First-principles data

Q: What does r2SCAN, harmonic give for Hf2NZn (space group Cmcm)?
A: The top of the phonon spectrum by r2SCAN is 619 cm⁻¹, the lowest phonon among the waves that double the cell (negative if imaginary) by r2SCAN is 11 cm⁻¹, the ratio of the lowest phonon gap's upper edge to its lower (1 if there is no gap) by r2SCAN is 2.04 and the harmonic heat capacity per volume at 298 K by r2SCAN is 2.42 MJ/(m³·K).

Task: estimate the r2SCAN, harmonic result for Co3Ge2Mn (space group P-3m1).
Answer: top of the phonon spectrum by r2SCAN 306 cm⁻¹, lowest phonon among the waves that double the cell (negative if imaginary) by r2SCAN 42 cm⁻¹, ratio of the lowest phonon gap's upper edge to its lower (1 if there is no gap) by r2SCAN 1.04 and harmonic heat capacity per volume at 298 K by r2SCAN 3.25 MJ/(m³·K)

Task: estimate the r2SCAN, harmonic result for BaCu2Se2 (space group Pnma).
Answer: top of the phonon spectrum by r2SCAN 197 cm⁻¹, lowest frequency by r2SCAN among the waves that double the primitive cell (negative if imaginary) 30.7 cm⁻¹ and ratio of the lowest phonon gap's upper edge to its lower (1 if there is no gap) by r2SCAN 1